First-principles data

Formula; Space group; Functional; Formation energy [eV/atom]
PrRe4Si2; No. 65; r2SCAN; -0.46
Ag3Se3Y; No. 162; r2SCAN; -0.85